DFT results

Ba vacancy in BaGe2O5 (space group Cmce) (in the growth that favours it most) was studied in r2SCAN with HSE06 band edges, where its formation energy (charge +1, Fermi level at VBM) equals 3.57 eV, its formation energy (charge -1, Fermi level at VBM) equals 4.58 eV and its formation energy (charge -2, Fermi level at VBM) equals 6.05 eV.
Within r2SCAN with HSE06 band edges, the point defect V_Co in CoBiSe (space group No. 198) (in the growth that favours it most) (remark: further charges may be stable) is found to have a formation energy (charge -3, Fermi level at VBM) of 3.23 eV.
Within r2SCAN with HSE06 band edges, the point defect O_i in MoNb2O8 (space group No. 1) (in the growth that favours it most) is found to have a formation energy (charge +4, Fermi level at VBM) of -1.89 eV, a formation energy (charge +3, Fermi level at VBM) of -1.85 eV, a formation energy (charge +1, Fermi level at VBM) of 0.25 eV, a formation energy (charge 0, Fermi level at VBM) of 2.19 eV, a formation energy (charge -1, Fermi level at VBM) of 4.68 eV and a formation energy (charge -2, Fermi level at VBM) of 6.33 eV.
Dysprosium at the copper position in CuNb13O33 (space group C2/m, #12) (in the growth environment that most promotes this defect) was studied in r2SCAN with HSE06 band edges (remark: further charges may be stable; By its imaginary polar vibration the perfect crystal would distort at 0 K, and these numbers are for the undistorted form), where its formation energy (charge +2, Fermi level at VBM) equals -0.53 eV, its formation energy (charge +1, Fermi level at VBM) equals 1.44 eV and its formation energy (charge 0, Fermi level at VBM) equals 3.41 eV.
Within r2SCAN with HSE06 band edges, Zn vacancy in AgZnPS4 (space group Pna21) (in the growth that favours it most) (remark: further charges may be stable) is found to have a formation energy (charge 0, Fermi level at VBM) of 1.14 eV, a formation energy (charge -1, Fermi level at VBM) of 2.21 eV and a formation energy (charge -2, Fermi level at VBM) of 3.32 eV.
Within r2SCAN+rVV10 with HSE06 band edges, the point defect F_I in Re6Se7I4 (space group No. 161) (site 18b at 0.07 0.4 0.95, in equilibrium with the phases into which the crystal would decompose) is found to have a formation energy (charge 0, Fermi level at VBM) of 0.68 eV, a formation energy (charge -1, Fermi level at VBM) of 2.85 eV and a formation energy (charge -2, Fermi level at VBM) of 5.91 eV.
The point defect Al_Ga in Al3GaN4 (space group No. 215) (in the growth that favours it most) was studied in r2SCAN with HSE06 band edges, where its formation energy (charge 0, Fermi level at VBM) equals -0.02 eV.
Mg vacancy in BaMg(CO3)2 (space group R-3) (in the growth that favours it most) was studied in r2SCAN with HSE06 band edges, where its formation energy (charge 0, Fermi level at VBM) equals 3.90 eV, its formation energy (charge -1, Fermi level at VBM) equals 4.25 eV and its formation energy (charge -2, Fermi level at VBM) equals 6.20 eV.
Within r2SCAN+rVV10 with HSE06 band edges, the point defect O_S in hafnium disulfide (space group No. 194) (in the growth that favours it most) is found to have a formation energy (charge 0, Fermi level at VBM) of 0.58 eV.
Within r2SCAN with HSE06 band edges, N on Te's site in ZnBe3Te4 (space group P-43m) (in the growth that favours it most) is found to have a formation energy (charge 0, Fermi level at VBM) of 3.22 eV and a formation energy (charge -1, Fermi level at VBM) of 3.34 eV.
Within r2SCAN with HSE06 band edges, S vacancy in La3BeAlS7 (space group P63) (site 6c at 0.11 0.59 0.28, in the growth that favours it most) (remark: further charges may be stable) is found to have a formation energy (charge +2, Fermi level at VBM) of -2.67 eV, a formation energy (charge +1, Fermi level at VBM) of -0.41 eV and a formation energy (charge 0, Fermi level at VBM) of 2.29 eV.
The point defect Nb_Hf in HfCu2Te2Se (space group No. 12) (in the growth that favours it most) was studied in r2SCAN with HSE06 band edges, where its formation energy (charge +1, Fermi level at VBM) equals 0.98 eV, its formation energy (charge 0, Fermi level at VBM) equals 1.22 eV, its formation energy (charge -1, Fermi level at VBM) equals 2.07 eV and its formation energy (charge -2, Fermi level at VBM) equals 3.30 eV.
Within r2SCAN+rVV10 with HSE06 band edges, the point defect Si_Ga in GaBi3S6 (space group No. 36) (in the growth that favours it most) is found to have a formation energy (charge +1, Fermi level at VBM) of -1.40 eV, a formation energy (charge 0, Fermi level at VBM) of 0.74 eV and a formation energy (charge -1, Fermi level at VBM) of 2.97 eV.
The point defect B_Ge in 4H-germanium (space group No. 194) (site 4e at 0 0 0.09, in the growth that favours it most) was studied in r2SCAN with HSE06 band edges, where its formation energy (charge 0, Fermi level at VBM) equals 0.91 eV and its formation energy (charge -1, Fermi level at VBM) equals 0.93 eV.
Within r2SCAN+rVV10 with HSE06 band edges, the point defect V_Bi in Bi3SbTe6 (space group No. 11) (site 2e at 0.42 0.25 0.86, in the growth that favours it most) (remark: further charges may be stable) is found to have a formation energy (charge +3, Fermi level at VBM) of -0.03 eV, a formation energy (charge +1, Fermi level at VBM) of 0.45 eV, a formation energy (charge -1, Fermi level at VBM) of 1.46 eV, a formation energy (charge -2, Fermi level at VBM) of 2.20 eV and a formation energy (charge -3, Fermi level at VBM) of 2.27 eV.
Within r2SCAN+rVV10 with HSE06 band edges, the point defect V_S in palladium thiophosphate (space group No. 164) (site 2d at 1/3 2/3 0.6, in the growth that favours it most) is found to have a formation energy (charge 0, Fermi level at VBM) of 0.87 eV and a formation energy (charge -1, Fermi level at VBM) of 3.70 eV.
Mg vacancy in MgSi2B12 (space group Pnma) (in the growth that favours it most) was studied in r2SCAN with HSE06 band edges (remark: further charges may be stable), where its formation energy (charge -2, Fermi level at VBM) equals 2.81 eV.
The point defect Li_Zn in BeZnGe2N4 (space group No. 82) (in equilibrium with the phases into which the crystal would decompose) was studied in r2SCAN with HSE06 band edges (remark: further charges may be stable), where its formation energy (charge 0, Fermi level at VBM) equals 2.16 eV and its formation energy (charge -1, Fermi level at VBM) equals 2.78 eV.
Within r2SCAN+rVV10 with HSE06 band edges, the point defect Tm_Y in ScYSe3 (space group No. 12) (in the growth that favours it most) is found to have a formation energy (charge 0, Fermi level at VBM) of 0.04 eV.
Within r2SCAN+rVV10 with HSE06 band edges, the point defect F_S in bismuthinite (bismuth sulfide) (site 4c at 0.21 0.25 0.31, in the growth that favours it most) (remark: further charges may be stable) is found to have a formation energy (charge +1, Fermi level at VBM) of -0.99 eV and a formation energy (charge -1, Fermi level at VBM) of 2.81 eV.
Within r2SCAN with HSE06 band edges, Sm vacancy in Li3SmSb2 (space group P-3m1) (in the growth that favours it most) (remark: further charges may be stable) is found to have a formation energy (charge 0, Fermi level at VBM) of 1.50 eV, a formation energy (charge -1, Fermi level at VBM) of 1.51 eV, a formation energy (charge -2, Fermi level at VBM) of 1.53 eV and a formation energy (charge -3, Fermi level at VBM) of 1.57 eV.
The point defect Li_Zn in Zn2CdMg2Te5 (space group No. 119) (in the growth that favours it most) was studied in r2SCAN+rVV10 with HSE06 band edges, where its formation energy (charge +1, Fermi level at VBM) equals 1.24 eV, its formation energy (charge 0, Fermi level at VBM) equals 1.02 eV and its formation energy (charge -1, Fermi level at VBM) equals 1.14 eV.
Within r2SCAN with HSE06 band edges, the point defect Cu_i in P4ON6 (space group No. 58) (in equilibrium with the phases into which the crystal would decompose) (remark: further charges may be stable) is found to have a formation energy (charge 0, Fermi level at VBM) of 4.43 eV and a formation energy (charge -1, Fermi level at VBM) of 6.95 eV.
The point defect V_S in AlZnLa3S7 (space group No. 173) (site 6c at 0.1 0.58 0.27, in the growth that favours it most) was studied in r2SCAN with HSE06 band edges (remark: further charges may be stable), where its formation energy (charge +2, Fermi level at VBM) equals -2.30 eV, its formation energy (charge +1, Fermi level at VBM) equals -0.13 eV and its formation energy (charge 0, Fermi level at VBM) equals 1.91 eV.